Computed values

Sn2BiScBa2O9 (Cmmm) was studied in mTASK, where its median ħω of optical transitions equals 8.590 eV.
YbI2 (Pnnm) (+3.6% shear strain between [001] and [100]) was studied in DFT-r2SCAN, where its median ħω of optical transitions equals 7.330 eV, its elastic strain energy equals 1.463 meV atom⁻¹ and its shear stress τ equals 0.322 GPa.
Within DFT-PBEsol, BaSiN2 (I-42d) is found to have a median ħω of optical transitions of 6.659 eV.
cubic perovskite lead metastannate was studied in G0W0+BSE, where its median ħω of optical transitions equals 6.051 eV.